Computed values

formula & space group & system & functional & remark & substitution energy [eV] \\
\hline
MgCd5HgTe7 & P1 & Bi substituting for Te (site 5 of 7), 1 in 14 & r2SCAN+rVV10+SOC & doubtful: it includes the strain energy of another functional's geometry & 1.89 \\